Calculations on SrLa₃Ir₈ in R3m, no. 160 with DFT (r2SCAN) yield a 5d orbital population per La atom (occupied states) of 2.3, an E_F-referenced center of mass of the occupied La 5d partial DOS of -2.95 eV, a 4f orbital population per La atom (occupied states) of 0.3, an E_F-referenced center of mass of the occupied La 4f partial DOS of -1.88 eV, a 5d orbital population per Ir atom (occupied states) of 8.0 and an E_F-referenced center of mass of the occupied Ir 5d partial DOS of -2.57 eV.

With hybrid DFT (HSE06), we obtain for substitutional fluorine on the oxygen site (F_O) in zirconium molybdate (ZrMo₂O₈) in C2/m, no. 12 (on the 4i (0.39, 0, 0.63) site) (remark: further charges may be stable) a transition level ε(+/0) measured from the VBM of 3.56 eV and a transition level ε(+/0) measured down from the CBM of 0.86 eV.

With r²SCAN+rVV10, we obtain for BaCaCdP₂ in Cmc2₁, no. 36 an electron effective mass along [100] of 0.18 m_0, an electron effective mass along c of 0.89 m_0 and a m_e*[010] of 1.2 m_0.

Calculations on FePaV₂O₆ in P1, no. 1 with r²SCAN+U shifted to the HSE06 gap yield a 589 nm refractive index along an indicatrix axis inclined at 38° to a of 2.22, a refractive index at 589 nm in a direction 4° from the b axis of 2.53 and a 589 nm refractive index for polarization 54° off the c-axis of 2.67.